Simulation summary

With r²SCAN+rVV10 with HSE06 band edges, we obtain for Fm-3m KCl(110) on I-42d AgGaTe2(110) a hole barrier from the film into the substrate of -3.66 eV and an electron barrier from the substrate into the film of 1.88 eV.